| Compound | Space group | System | Method | Remark | Result |
|---|---|---|---|---|---|
| CsAgYCl$_{6}$ | C2 | - | HSE06 | - | theoretical bandgap energy 1.63 eV |
| TaMoAs2 | Imm2 | - | r2SCAN | - | crystal density 10.55 g/cm³; avg. NN distance r$_{NN}$ 2.579 Å; a-axis length 3.376 Å; b lattice parameter 3.430 Å; lattice constant c 11.60 Å; average nearest-neighbor distance at the 6-coordinate Mo site 2.574 Å |
| MgNiRhGe | F$\bar{4}$3m | - | r2SCAN | - | unscreened plasma frequency 5.61 eV; rms band velocity at the Fermi level 4.65 ×10⁵ m/s; ρλ 8.10 ×10⁻¹⁶ Ω m² |
| Pd$_{8}$SnGe$_{2}$ | C2/m | - | r2SCAN | - | per-atom electron population of the occupied Pd(4d) states 9.3; centre of gravity of the occupied Pd 4d states with respect to the Fermi energy -2.97 eV; per-atom electron population of the occupied Sn(5s) states 1.4; centre of gravity of the occupied Sn 5s states with respect to the Fermi energy -8.09 eV; per-atom electron population of the occupied Sn(5p) states 2.6; centre of gravity of the occupied Sn 5p states with respect to the Fermi energy -3.71 eV |
| Rb$_{2}$CuCrCl$_{6}$ | P$\bar{3}$m1 | parallel spins | LDA | - | volume 22.2 Å3/atom |
| Nd(NH$_{2}$SO$_{3}$)$_{3}$·2H$_{2}$O | P$\bar{1}$ | - | HSE06 | 4f levels left out | theoretical bandgap energy 7.47 eV |
| AgMg$_{2}$InSe$_{4}$ | Cm | Ag$_{Mg}$, 2a site at x = 0.23, y = 0, z = 0.58, growth conditions giving the lowest defect formation energy | r2SCAN+rVV10 with HSE06 band edges | further charges may be stable | formation energy at the VBM for charge state 0 0.53 eV; formation energy at the VBM for charge state -1 0.92 eV |
| Sc$_{4}$Hf | Cmmm | - | r2SCAN | - | shear modulus 37.0 GPa; E 92.9 GPa; negative ratio of transverse to axial strain 0.25; crystal density 4.95 g/cm³; bulk modulus under hydrostatic loading 62.9 GPa; universal anisotropy index A^U 0.26 |
| Pt$_{3}$GaSi$_{2}$ | P2$_{1}$/m | - | r2SCAN | - | theoretical band gap including spin-orbit coupling 0.00 eV |
| Sr6PN2F3 | C2/m | - | r2SCAN | - | electron effective mass along a direction 12° from [101] 0.38 mₑ; b-axis electron effective mass 0.39 mₑ; electron effective mass along a direction 9° from [10$\bar{1}$] 0.46 mₑ |
| UWN$_{4}$ | P4/mmm | (001) biaxial strain, ε = +1.5% | PBEsol | - | volume 10.9 Å3/atom |
| Y$_{2}$ZrCu | P4/mmm | - | r2SCAN | - | average Bader charge of Y 1.21 e; average Bader charge of Zr -0.93 e; average Bader charge of Cu -1.50 e |
| crystalline Pd3Al on amorphous ZrO2 with 7 O/nm² between them | - | - | r2SCAN with HSE06 band edges | a learned potential made the glass; doubtful | φ$_{Bp}$ 2.388 eV |
| KAg$_{2}$PuCl$_{6}$ | R$\bar{3}$ | - | r2SCAN+rVV10 | - | net magnetization 0.21 T |
| Zr$_{6}$SnPb | Pm$\bar{3}$ | - | r2SCAN | - | volume 22.6 Å3/atom |
| As$_{2}$Te$_{3}$(001) [C2/m] with a BaMg$_{2}$Bi$_{2}$(10$\bar{1}$1) [P$\bar{3}$m1] overlayer | - | - | r2SCAN+rVV10 | - | work of interfacial separation 0.52 J/m^2; shortest interfacial contact distance 2.92 Å |
| WRh | Pmma | (0 0 1) slab | r2SCAN | - | WF 4.89 eV |
| Sc$_{5}$RuPt$_{4}$ | P4/mmm | - | r2SCAN | - | ΔE$_{f}$ -1.19 eV atom⁻¹ |
| Zr$_{4}$GaSiC$_{2}$ | P$\bar{6}$m2 | (10$\bar{1}$0) biaxial strain, ε = +2.4% | r2SCAN | - | lattice constant c 14.14 Å; crystal density 5.879 g/cm³; avg. NN distance r$_{NN}$ 2.459 Å; shortest Zr nearest-neighbour distance 2.283 Å; d$_{max}$ from Zr to its first coordination shell 2.347 Å; (10$\bar{1}$0) out-of-plane strain -1.368 % |
| Zn2SnSiN4 | Pmn21 | - | r2SCAN | - | strong-absorption onset (α = 10 μm⁻¹) 3.638 eV; spectral reflectance at 589 nm 18.76 %; index of refraction n for 589 nm light 2.520; extinction coefficient at 589 nm 0.134; index of refraction n for 193 nm light 2.710; extinction coefficient at 193 nm 1.031 |
| W$_{2}$IrCo | I4/mmm | - | MS-B86bl | - | theoretical bandgap energy 0.00 eV |
| cubic Dy$_{2}$O$_{3}$ | - | H$_{O}$, under the most favorable growth conditions for the defect | r2SCAN with HSE06 band edges | - | formation energy at the VBM for charge state +1 -3.94 eV; formation energy at the VBM for charge state -1 5.79 eV |
| Y$_{6}$CrTe$_{2}$ | P$\bar{6}$2m | - | r2SCAN + spin-orbit coupling | - | local orbital moment on Cr for spin quantisation along the a axis -0.029 μB |
| vacancy-ordered double perovskite Cs$_{2}$TeCl$_{6}$ | Fm$\bar{3}$m | (1 1 1) slab, terminated by CsCl$_{3}$ over Te, from the bulk band edges | r2SCAN+rVV10 | - | surface IP 6.14 eV |
| RbAgF$_{3}$ | I4/mcm | - | r2SCAN + spin-orbit coupling | The undoped crystal's own electrons and holes change the coefficient by 10 μV/K or more up to 10²¹ per cm³ at 300 K, up to 10²¹ at 600 K and up to 10²¹ at 900 K, and the second set's often at heavier doping and lower temperature too. Those values, of which some even have their sign reversed, hang on the overlap, and on giving electrons and holes the same relaxation time. r2SCAN can close a real gap. HSE06 gives these bands no gap | relaxation-time-normalized electrical conductivity of the undoped crystal parallel to the a axis at 300 K 100 ×10¹⁸ per Ω m s; relaxation-time-normalized electrical conductivity of the undoped crystal parallel to the a axis at 600 K 110 ×10¹⁸ per Ω m s; relaxation-time-normalized electrical conductivity of the undoped crystal parallel to the a axis at 900 K 110 ×10¹⁸ per Ω m s; ratio of c-axis electrical conductivity to relaxation time at 300 K without doping 190 ×10¹⁸ per Ω m s; ratio of c-axis electrical conductivity to relaxation time at 600 K without doping 190 ×10¹⁸ per Ω m s; ratio of c-axis electrical conductivity to relaxation time at 900 K without doping 180 ×10¹⁸ per Ω m s |
| Ru$_{2}$AuAl$_{3}$ | Cmmm | - | r2SCAN | - | ΔE$_{f}$ -0.71 eV atom⁻¹ |
| Ba2VO(PO4)2 | C2/c | (100) surface, ending in O over O and Ba | r2SCAN+U | - | γ$_{surf}$ 0.41 J/m^2 |
| In2SbP | P-4m2 | - | LDA | - | frequency of the lowest Γ-point optical mode (negative values denote imaginary frequencies) 44.26 cm⁻¹ |
| Er | P63/mmc | - | r2SCAN | - | reflectance at a wavelength of 450 nm 53 %; reflectance at a wavelength of 550 nm 54 %; reflectance at a wavelength of 633 nm 50 %; reflectance at a wavelength of 650 nm 51 % |
| FeSb$_{2}$ | Pnnm | (0 0 1) slab, film thickness 7.8 Å | PBEsol | doubtful: the average over energy may be far from the value at the Fermi level itself, and can even change the other way | DOS within ~0.2 eV of E$_{F}$ 0.909 states/eV per atom |
| K$_{2}$Li$_{2}$NpTe$_{4}$ | C2/m | - | HSE06 | - | theoretical direct band gap 1.51 eV |
| YRh$_{2}$P$_{2}$ | I4/mmm | - | r2SCAN | - | K$_{0}$ 179 GPa |